Computed values

According to r2SCAN+U, CoW(PO4)2 (space group P21/m) has an elastic constant (C46) of 8.4 GPa.
According to DFT-r2SCAN, CdPtEu (space group #62) has an elastic constant (C11) of 109 GPa, an elastic constant (C12) of 59.8 GPa, an elastic constant (C13) of 49.5 GPa, an elastic constant (C22) of 99.3 GPa, an elastic constant (C23) of 70.8 GPa and an elastic constant (C33) of 122 GPa.